Simulation summary

Q: What does r2SCAN+D3(BJ) give for NbMo₃S₇Se (#6)?
A: The unit-cell volume is 221.6 Å³, the number of atoms in the cell is 12 and the volume per atom is 18.47 Å³.

Q: What does DFT-r2SCAN give for TiRhPtCu (#216)?
A: The unit-cell volume is 222.2 Å³, the number of atoms in the cell is 16 and the volume per atom is 13.89 Å³.

Q: What does DFT-r2SCAN give for Nb₆Si₂O₁₁ (#164)?
A: The unit-cell volume is 216.8 Å³ and the number of formula units Z is 1.

Q: What does DFT-r2SCAN give for Ta₄Sb (#87)?
A: The unit-cell volume (Z = 2) is 185.8 Å³.

Q: What does MACE-MPA-0+D3(BJ) (machine-learned potential) give for YSbO₂S (#156)?
A: The unit-cell volume (Z = 1) is 83.99 Å³.

Q: What does mBEEF give for LiNbO₃ (#160)?
A: The unit-cell volume (hexagonal axes, 15 atoms) is 186.8 Å³.

Task: estimate the r2SCAN+U result for chromium jarosite (KCr₃(SO₄)₂(OH)₆).
Answer: unit-cell volume (hexagonal axes) 780.8 Å³ and number of atoms in the cell 78

Q: What does DFT-r2SCAN give for LiCuAlBS₄ (#7)?
A: The unit-cell volume (Z = 2) is 267.7 Å³.

Task: estimate the AM05 result for K₂NiF₄ (#139) (remark: not the ground state).
Answer: unit-cell volume 214.2 Å³, number of formula units Z 2 and volume per atom 15.30 Å³

Q: What does DFT-r2SCAN give for ordered HfRhCuIn₀.₅Al₀.₅ (#115)?
A: The unit-cell volume (8 atoms) is 126.6 Å³ and the volume per atom is 15.82 Å³.

Q: What does PET-OMat-S (machine-learned potential) give for Ba2Fe2OS2F2 (I4/mmm)?
A: The unit-cell volume (Z = 2) is 342.1 Å³ and the volume per atom is 19.01 Å³.

Task: estimate the AM05 result for GaAl₂P₃ (#44).
Answer: unit-cell volume (Z = 2) 245.9 Å³

Q: What does DFT-HSE06 give for BeSi₄O₉ (#66)?
A: The unit-cell volume is 1315 Å³, the number of atoms in the cell is 112 and the volume per atom is 11.74 Å³.

Q: What does DFT-r2SCAN give for B2 NiZr?
A: The unit-cell volume (Z = 1) is 32.54 Å³.

Q: What does DFT-r2SCAN give for IrAl₅ (#140)?
A: The unit-cell volume is 398.2 Å³, the number of atoms in the cell is 24 and the volume per atom is 16.59 Å³.

Task: estimate the r2SCAN+rVV10 result for Ra11Bi10 (Immm).
Answer: unit-cell volume (Z = 4) 3743 Å³

Task: estimate the DFT-r2SCAN result for Li₂CaHfO₄ (#119).
Answer: unit-cell volume (Z = 2) 187.7 Å³

Q: What does DFT-PBE give for K₂CdSiSe₄ (#82)?
A: The unit-cell volume (16 atoms) is 498.8 Å³ and the volume per atom is 31.18 Å³.

Q: What does MACE-MPA-0 (machine-learned potential) give for Sb2ScAlO6 (R3m)?
A: The unit-cell volume (hexagonal axes) is 408.0 Å³ and the number of formula units Z is 3.

Q: What does DFT-r2SCAN give for NaBF₄ (#121)?
A: The unit-cell volume (12 atoms) is 138.1 Å³.

Task: estimate the DFT-HSE06 result for cubic antiperovskite Li₃SeF.
Answer: unit-cell volume (5 atoms) 62.00 Å³ and volume per atom 12.40 Å³

Q: What does DFT-r2SCAN give for Na₂CuP (#63)?
A: The unit-cell volume is 310.2 Å³ and the number of atoms in the cell is 16.

Task: estimate the PET-MAD-S 1.6 (machine-learned potential) result for TaMoRuPt (#47).
Answer: unit-cell volume (Z = 1) 61.33 Å³

Task: estimate the DFT-PBEsol result for K3Sc2AlSb3H3 (R3).
Answer: unit-cell volume (hexagonal axes, 36 atoms) 982.5 Å³ and volume per atom 27.29 Å³

Q: What does SevenNet-0+D3(BJ) (machine-learned potential) give for CsHg4P2As (P4/mmm)?
A: The unit-cell volume (Z = 1) is 217.0 Å³.

Q: What does PET-OMat-S (machine-learned potential) give for Mg₄NiSTe₄ (#82)?
A: The unit-cell volume (Z = 2) is 602.9 Å³.

Task: estimate the DFT-r2SCAN result for Hf2NbIn (P4/mmm).
Answer: unit-cell volume 83.56 Å³, number of formula units Z 1 and volume per atom 20.89 Å³

Q: What does revPBE give for B2 CuZr?
A: The unit-cell volume is 35.21 Å³, the number of atoms in the cell is 2 and the volume per atom is 17.61 Å³.

Q: What does PET-MAD-S 1.6 (machine-learned potential) give for HfSi₅N₈ (#82)?
A: The unit-cell volume (Z = 2) is 292.7 Å³.

Q: What does DFT-r2SCAN give for MgCd₃PdPtCu₆ (#160)?
A: The unit-cell volume (hexagonal axes, 36 atoms) is 541.6 Å³.

Q: What does r2SCAN+D3(BJ) give for ZrMo₂Se₄Te₂ (#8)?
A: The unit-cell volume (Z = 2) is 424.8 Å³.

Task: estimate the DFT-PBEsol result for Zn₂Cd₄SeTe₅ (#25).
Answer: unit-cell volume 372.3 Å³ and number of formula units Z 1